Computed values

r²SCAN predicts that tetragonal Cr1 Mn3 Pt12 [No. 123] has a density of electronic states at εF of 0.83 per eV per atom.